[r²SCAN+U] CuTi2O5 (C2/c): unit-cell volume = 339.8 Å³, number of formula units Z = 4, volume per atom = 10.62 Å³
[r²SCAN] V3Cr3Ga2 (R32): unit cell volume (hexagonal axes) = 334.3 Å³, number of formula units Z = 3, volume per atom = 13.93 Å³
[r²SCAN] CsSrBi (P4/nmm): unit cell volume (6 atoms) = 303.5 Å³
[r²SCAN] AgCuCdSiSe4 (I-4, No. 82): unit-cell volume = 383.5 Å³, number of atoms in the cell = 16
[r²SCAN] IrAl3 (P63/mmc, No. 194): conventional cell volume (8 atoms) = 122.3 Å³
[r²SCAN] Y2NpS3 (P-3m1, No. 164): cell volume = 129.2 Å³, number of formula units Z = 1
[r²SCAN] La6Rh4Ag (Cmcm, No. 63): unit cell volume = 1228 Å³, number of atoms in the cell = 44
[SevenNet-0+D3(BJ) (machine-learned potential)] Cs3Na3O2Br2 (Fmmm, No. 69): conventional cell volume (40 atoms) = 1149 Å³
[MACE-MPA-0+D3(BJ) (machine-learned potential)] C18H10Cl2O2S2 (P-1): unit-cell volume (Z = 1) = 400.3 Å³, volume per atom = 11.77 Å³
[r²SCAN+SOC] SrMgAuGe2 (I-4m2, No. 119): volume of the conventional unit cell = 215.8 Å³, number of formula units Z = 2
[GGA-PBEsol] Sr2IrNiO6 (I4/m, No. 87): cell volume = 236.4 Å³, number of formula units Z = 2, volume per atom = 11.82 Å³
[SOGGA11] BaAs2P (C2/m): cell volume V (16 atoms) = 418.3 Å³
[GGA-PBEsol] CaTl2Br4 (C2/m, No. 12): volume of the unit cell (14 atoms) = 465.3 Å³
[r²SCAN] ruthenium monoboride (P-6m2, No. 187): conventional cell volume = 20.16 Å³, number of formula units Z = 1
[LDA] VPtNi (Imm2, No. 44): conventional cell volume = 74.13 Å³, number of atoms in the cell = 6
[r²SCAN+rVV10] CsPrZnTe3 (Cmcm, No. 63): unit cell volume (Z = 4) = 900.2 Å³, volume per atom = 37.51 Å³
[GGA-PBEsol] Ag2ZnSiS4 (I-42m): unit cell volume = 322.7 Å³, number of atoms in the cell = 16, volume per atom = 20.17 Å³
[GGA-PBEsol] HfIr3B4 (P63/m): cell volume V (Z = 2) = 172.0 Å³
[GGA-PBEsol] ZnInPSe (R3m, No. 160): unit cell volume (hexagonal axes) = 287.6 Å³, number of atoms in the cell = 12, volume per atom = 23.97 Å³
[optB88-vdW] Sc4BSb2 (I4/mmm, No. 139): cell volume V = 308.3 Å³, number of formula units Z = 2
[MACE-MPA-0+D3(BJ) (machine-learned potential)] orthorhombic lanthanum lutetium oxide: unit-cell volume = 286.8 Å³, number of atoms in the cell = 20, volume per atom = 14.34 Å³
[HSE] Cs3RbAs4H4 (P1, No. 1): unit cell volume = 357.1 Å³, number of formula units Z = 1
[r²SCAN] DyYFe4 (F-43m, No. 216): volume of the conventional unit cell = 394.6 Å³, number of atoms in the cell = 24
[HSE] LaZnAlP2O (P63mc, No. 186): conventional cell volume (Z = 2) = 232.4 Å³